First-principles data

formula	space group	case	theory	E_g (HSE06+G0W0+SOC) [eV]	exchange splitting of the conduction band minimum from G0W0 on top of HSE06 including spin-orbit coupling [eV]	separation between the CBM and the lowest empty d state in spin-orbit-corrected one-shot GW starting from HSE06 [eV]
Ag2Cu(SO4)F2	Cm	start: HSE06	spin-polarised G₀W₀@HSE06 (with r2SCAN+U's spin-orbit coupling added)	5.36	0.21	0.34